First-principles data

We ran DFT-r2SCAN on Tb2Rh4Ga3 (space group #64) and found that its crystal density is 10.20 g/cm³, its signed distance to the hull of all other phases (positive above) is -14 meV atom⁻¹ and its N(EF) is 0.32 per eV per atom. We ran DFT-r2SCAN on Rb2LiCu5Se6 (space group #115) and found that its crystal density is 5.06 g/cm³, its signed distance to the hull of all other phases (positive above) is 25 meV atom⁻¹, its E_coh is 3.32 eV atom⁻¹ and its N(EF) is 0.63 per eV per atom. We ran r2SCAN+rVV10 on WMoTe4 (space group #35) (remark: elastically unstable) and found that its crystal density is 8.31 g/cm³. We ran DFT-r2SCAN on PdP (space group #194) and found that its crystal density is 7.33 g/cm³, its signed distance to the hull of all other phases (positive above) is 234 meV atom⁻¹, its E_coh is 4.01 eV atom⁻¹ and its N(EF) is 0.40 per eV per atom. When Cd4ZnTe5 (space group #160) is calculated with r2SCAN+rVV10, the crystal density is 5.75 g/cm³, the signed distance to the hull of all other phases (positive above) is 14 meV atom⁻¹ and the E_coh is 2.46 eV atom⁻¹. When lanthanum disilicate (space group #2) is calculated with DFT-r2SCAN, the crystal density is 4.81 g/cm³ and the E_coh is 6.80 eV atom⁻¹. Measurements on La2Si2O7 (type G (pseudo-orthorhombic, P21/n), P21/c) find a density of 4.71 g/cm³ (powder, X-ray density). When NaZn3V4O12 (space group #148) is calculated with r2SCAN+U, the crystal density is 5.23 g/cm³ and the signed distance to the hull of all other phases (positive above) is 86 meV atom⁻¹. We ran DFT-r2SCAN on Mg2TaO4 (space group #1) (ISPIN = 1) and found that its crystal density is 6.17 g/cm³ and its E_coh is 6.16 eV atom⁻¹. We ran DFT-r2SCAN on amorphous Fe64B16Mo14Cu6 (remark: a learned potential made the glass) and found that its mass per unit volume is 7.935 g/cm³, its mean coordination number is 12.345, its bond length averaged over all bonds is 2.538 angstrom and its formation energy per atom is 0.134 eV atom⁻¹. We ran r2SCAN+rVV10 on TiCu3Ag (space group #62) (ISPIN = 1) and found that its crystal density is 8.63 g/cm³, its E_coh is 4.08 eV atom⁻¹ and its N(EF) is 0.445 per eV per atom. We ran DFT-r2SCAN on Pt5Cu3Zn (space group #164) and found that its crystal density is 16.26 g/cm³, its E_coh is 4.87 eV atom⁻¹ and its N(EF) is 0.445 per eV per atom. We ran r2SCAN+rVV10 on C14H18Br4GeN2 (space group #12) and found that its crystal density is 2.32 g/cm³. We ran DFT-r2SCAN on LaPt4CuAlGa (space group #10) and found that its crystal density is 12.88 g/cm³, its mean nearest-neighbor separation is 2.627 angstrom, its cell parameter a is 7.332 angstrom, its length of lattice vector b is 4.250 angstrom, its unit cell dimension c is 9.254 angstrom and its β (conventional cell) is 105.1 degrees. We ran DFT-r2SCAN on Hf5CuSn3 (space group #193) and found that its crystal density is 11.89 g/cm³, its signed distance to the hull of all other phases (positive above) is -13 meV atom⁻¹, its E_coh is 5.47 eV atom⁻¹ and its N(EF) is 0.76 per eV per atom. We ran r2SCAN+rVV10 on Y2HfS5 (space group #62) and found that its crystal density is 5.36 g/cm³ and its E_coh is 6.05 eV atom⁻¹. We ran r2SCAN+rVV10 on tetragonal GeS2 (space group I-42d) and found that its crystal density is 3.25 g/cm³, its signed distance to the hull of all other phases (positive above) is -118 meV atom⁻¹ and its E_coh is 3.80 eV atom⁻¹. As measured, GeS2 (orthorhombic, Fdd2) has a density of 2.94 g/cm³ (single crystal). As measured, GeS2 (phase not stated) has a cohesive energy of 3.63 eV per atom (heats of formation). When CaPdSnGe (space group #160) is calculated with DFT-r2SCAN, the crystal density is 5.938 g/cm³, the mean nearest-neighbor separation is 2.729 angstrom, the cell parameter a is 4.405 angstrom, the unit cell dimension c is 16.86 angstrom and the ⟨dNN⟩ (Sn site, 3-fold coordination) is 2.637 angstrom. When wurtzite-stannite copper cadmium germanium sulfide is calculated with r2SCAN+rVV10, the crystal density is 4.68 g/cm³, the signed distance to the hull of all other phases (positive above) is -4 meV atom⁻¹ and the E_coh is 3.76 eV atom⁻¹. When it is measured, the density is 4.595 g/cm³ (wurtz-stannite, 300 K, X-ray). We ran r2SCAN+rVV10 on amorphous Ge21Sb18Te61 (remark: a learned potential made the glass) and found that its mass per unit volume is 5.675 g/cm³, its Young's modulus is 23.866 GPa, its mean coordination number is 2.730, its bond length averaged over all bonds is 2.796 angstrom and its formation energy per atom is 0.032 eV atom⁻¹. We ran DFT-r2SCAN on Ba4Ta2O9 (space group P63/m) and found that its crystal density is 6.59 g/cm³, its signed distance to the hull of all other phases (positive above) is -15 meV atom⁻¹ and its E_coh is 6.52 eV atom⁻¹. When In2GaAl2As5 (space group #12) is calculated with DFT-r2SCAN, the crystal density is 5.956 g/cm³, the mean nearest-neighbor separation is 2.661 angstrom, the cell parameter a is 12.81 angstrom, the length of lattice vector b is 3.861 angstrom, the unit cell dimension c is 9.497 angstrom and the β (conventional cell) is 120.2 degrees. We ran DFT-r2SCAN on Ba2MgTe2I2 (space group #139) and found that its crystal density is 4.750 g/cm³, its mean nearest-neighbor separation is 3.139 angstrom, its cell parameter a is 5.624 angstrom, its unit cell dimension c is 17.86 angstrom and its ⟨dNN⟩ (Te site, 2-fold coordination) is 2.812 angstrom. When Pd4Al3 (space group #71) is calculated with DFT-r2SCAN, the crystal density is 8.227 g/cm³, the mean nearest-neighbor separation is 2.584 angstrom, the cell parameter a is 2.911 angstrom, the length of lattice vector b is 3.588 angstrom, the unit cell dimension c is 19.58 angstrom and the average distance from Pd to its 12 nearest neighbors is 2.774 angstrom. When Bi2TeS2 (space group R3m) is calculated with r2SCAN+D4, the crystal density is 6.97 g/cm³ and the signed distance to the hull of all other phases (positive above) is 21 meV atom⁻¹. We ran a learned potential on amorphous Si79Sc21 oxynitride with 19% N and found that its density (d) is 2.659 g/cm³, its number of atoms per unit volume is 74.538 atoms/nm³ and its average cation coordination is 4.279. When amorphous Ge34Sb28Te38 is calculated with r2SCAN+rVV10 (remark: a learned potential made the glass), the mass per unit volume is 5.660 g/cm³, the Young's modulus is 29.009 GPa, the mean coordination number is 3.056, the bond length averaged over all bonds is 2.735 angstrom and the formation energy per atom is 0.085 eV atom⁻¹. We ran r2SCAN+rVV10 on CsHg3Bi (space group #63) and found that its crystal density is 9.57 g/cm³, its signed distance to the hull of all other phases (positive above) is 9 meV atom⁻¹, its E_coh is 1.36 eV atom⁻¹ and its N(EF) is 0.34 per eV per atom. When Hf5AgSn3 (space group #193) is calculated with DFT-r2SCAN, the crystal density is 11.91 g/cm³, the signed distance to the hull of all other phases (positive above) is 28 meV atom⁻¹, the E_coh is 5.30 eV atom⁻¹ and the N(EF) is 0.62 per eV per atom. We ran DFT-r2SCAN on Ba3IrO6 (space group P4/mnc) and found that its crystal density is 6.92 g/cm³. We ran DFT-r2SCAN on Al2CN (space group #6) and found that its crystal density is 2.94 g/cm³, its signed distance to the hull of all other phases (positive above) is 407 meV atom⁻¹, its E_coh is 5.40 eV atom⁻¹ and its N(EF) is 0.11 per eV per atom. When NiCu2ZnSb2 (space group #24) is calculated with r2SCAN+rVV10, the crystal density is 8.10 g/cm³, the signed distance to the hull of all other phases (positive above) is 70 meV atom⁻¹, the E_coh is 3.49 eV atom⁻¹ and the N(EF) is 0.33 per eV per atom. When strontium magnesium molybdate double perovskite (space group #14) is calculated with DFT-r2SCAN, the crystal density is 5.28 g/cm³.